Computed values

At the r2SCAN+rVV10 level, GeSe2 (germanium diselenide) (space group Fdd2) shows a lattice thermal conductivity along a at 300 K by the Boltzmann equation in r2SCAN of 0.59 W/(m K), a lattice thermal conductivity along b at 300 K by the Boltzmann equation in r2SCAN of 0.50 W/(m K), a lattice thermal conductivity along c at 300 K by the Boltzmann equation in r2SCAN of 0.25 W/(m K), a free path beyond which half of the heat is carried at 300 K by the Boltzmann equation in r2SCAN of 3.5 nm, a mean lattice thermal conductivity with one isotope of each element at 300 K by the Boltzmann equation in r2SCAN of 0.46 W/(m K) and a share of the heat-carrying phonons' scattering that is by four-phonon collisions at 300 K by the Boltzmann equation in r2SCAN of 29.5 %.
At the HSE06 level, TiNbSe (space group P4/nmm) shows a computed band gap of 0.00 eV.
At the r2SCAN level, Ca2Cu3Ge5 (space group Ibam) shows a mean Bader charge (Ca) of 1.41 e, a mean Bader charge (Cu) of -0.24 e and a mean Bader charge (Ge) of -0.42 e.
At the PBEsol level, ScTaO4 (scandium tantalate) (space group Pmn21) shows an elastic Debye temperature of 306.9 K.
According to r2SCAN+rVV10, tetragonal GeO2(110) with a NbIr(101) overlayer has a shortest distance across of 2.15 Å and an interface dipole of -1.53 eV.
At the r2SCAN level, V2Mn3Al (space group Cmmm) shows a largest atomic moment of 3.11 μB, a magnetisation of 0.57 T and a size of the spin polarisation at Fermi level of 73 %.
According to r2SCAN, Ti2CrCoPt2Al2 (space group P-4m2) has a magnetic moment of 0.12 μB per atom.
According to r2SCAN+U, NiMn2O6 (space group P-31m) (at 300 K) has a lattice thermal conductivity (a) of 17 W/(m K), a lattice thermal conductivity (b) of 17 W/(m K) and a lattice thermal conductivity (c) of 9.6 W/(m K).
At the r2SCAN+rVV10 with HSE06 band edges level, a Sn antisite on the Se site (SnSe) in SnSiSe3 (space group P21/c) (site 4e at 0.51 0.72 0.81) shows a unpaired electrons (charge +1) of 1, a unpaired electrons (charge 0) of 0.00, a unpaired electrons (charge -1) of 1 and a unpaired electrons (charge -2) of 0.00.
According to r2SCAN+rVV10, Cr2Se3 (chromium(III) selenide) (space group R-3m) has an energy above hull of 65 meV/atom, a cohesive energy of 3.89 eV/atom and a density of 5.59 g/cm³. When Cr2Se3 (M (monoclinic, I2/m), C2/m) is measured, the density is 5.8 g/cm³. When Cr2Se3 (phase not stated) is measured, the cohesive energy is 3.47 eV per atom (heats of formation).
At the r2SCAN with the coupling to phonons level, ScIn2S4 (space group Cmmm) shows a Sommerfeld coefficient γ in r2SCAN, with any correction for spin-orbit coupling of 3.02 mJ/(mol K²).
According to r2SCAN+rVV10, BaMgSbH (space group P3m1) has a bulk modulus of 37 GPa.
According to r2SCAN, ZnTi(SO4)3 (space group R3c) has an electron density of states mass of 10 m_e, an effective density of conduction states at 300 K of 8e+20 per cm³, a distance to the next conduction band of 0.00 eV, a hole mass of 23 m_e, a hole density of states mass of 28 m_e and an effective density of valence states at 300 K of 3.7e+21 per cm³.
At the r2SCAN level, SrCd11 (space group I41/amd) shows an elastic constant (C11) of 92.3 GPa, an elastic constant (C12) of 36.9 GPa, an elastic constant (C13) of 34.7 GPa, an elastic constant (C33) of 96.7 GPa, an elastic constant (C44) of 27.4 GPa and an elastic constant (C66) of 19.3 GPa.
According to r2SCAN+rVV10, Ta2AlC(0001) with a Co2Si(001) overlayer has a work of separation of 4.94 J/m², a shortest distance across of 2.30 Å and a contact potential of -0.44 eV.
At the r2SCAN level, BiRuO4 (space group Cmcm) shows a nearest neighbours (Ru–O) of 1.86 Å and a nearest neighbours (Bi–O) of 2.27 Å.
According to rev-vdW-DF2, Al5Ag (space group Pmma) has a density of states within about 0.4 eV of the Fermi level of 0.355 states/eV per atom.
At the r2SCAN+U level, Zn3MnFe8O16 (space group P-4m2) shows a shear modulus of 72.4 GPa, a Young's modulus of 192 GPa, a Poisson ratio of 0.32, a density of 5.21 g/cm³, a hydrostatic bulk modulus of 181 GPa and a universal anisotropy index of 0.43.
According to r2SCAN with HSE06 band edges, a Li-for-Ca substitution (LiCa) in Ca5SeS4 (space group C2/m) (site 4i at 0.4 0 0.6) (remark: further charges may be stable) has a unpaired electrons (charge 0) of 1 and a unpaired electrons (charge -1) of 0.00.
At the r2SCAN level, SmYMn2AlGe2Si (space group Amm2) shows a volume of 19.2 Å³ per atom.
At the PBEsol level, CuBSSe (space group Cc) (remark: doubtful) shows a static dielectric constant of 10.3.
At the r2SCAN+rVV10 level, Ca4MgN (space group Cmcm) shows a volume of 28.1 Å³ per atom.
According to r2SCAN, Tb2Te4O11 (space group C2/c) has an electron mass (at 12° from c) of 1.4 m_e, an electron mass (along b) of 2.6 m_e and an electron mass (at 12° from the normal to the bc plane) of 3.9 m_e.
According to r2SCAN+U, CaCrF4 (space group I4/mcm) has a rms displacement at 298 K (Ca, c) of 0.084 Å, a rms displacement at 298 K (Ca, perpendicular to c) of 0.082 Å, a rms displacement at 298 K (Cr, c) of 0.076 Å, a rms displacement at 298 K (Cr, perpendicular to c) of 0.093 Å, a rms displacement at 298 K (F, c) of 0.109 Å and a rms displacement at 298 K (F, perpendicular to c) of 0.106 Å.